Calculated properties

Ca6Ag2SnTe3 (C2/m) by r2SCAN+rVV10 → total magnetic moment 0.00 μB/formula unit
V3P2Se3 (P-62m) by DFT (LDA) (remark: another spin order may be lower) → total magnetic moment 2.06 μB/formula unit
Co4Fe5Si3 (P-3m1) by DFT (r2SCAN) → total magnetic moment 16.01 μB/formula unit
C15 Pt2Pu by WC → total magnetic moment 5.2 μB/formula unit
plutonium oxide chloride (P4/nmm) by PBEsol+U+SOC → total magnetic moment 4.71 μB/formula unit
AlCu3Ti2 (Cmmm) by hybrid DFT (HSE06) (remark: another spin order may be lower) → total magnetic moment 2.07 μB/formula unit
Ba2ZnP6O28 (C2/c) by DFT (r2SCAN) → total magnetic moment 10.00 μB/formula unit
cubic rubidium trifluoromanganate by DFT-PBE → total magnetic moment 0.00 μB/formula unit
Pb3GaInTl (P4/nmm) by DFT (r2SCAN) → total magnetic moment 0.00 μB/formula unit
Pt5Fe (C2/m) by SCAN+rVV10 → total magnetic moment 4.86 μB/formula unit
Ti6CSe2 (P-62m) by DFT (r2SCAN) → total magnetic moment 1.84 μB/formula unit
SrBa2N3H3 (I4mm) by DFT (r2SCAN) → total magnetic moment 0.00 μB/formula unit
MnCuCs2I2Cl4 (Fmmm) by LDA+U (remark: another spin order may be lower) → total magnetic moment 4.0 μB/formula unit
cubic perovskite SrFeO3 (Pm-3m) by DFT (r2SCAN) → total magnetic moment 3.93 μB/formula unit
NiCo2Fe (P4/mmm) by DFT (r2SCAN) → total magnetic moment 7.04 μB/formula unit
Os2SrAs2 (I4/mmm) by DFT (r2SCAN) → total magnetic moment 0.00 μB/formula unit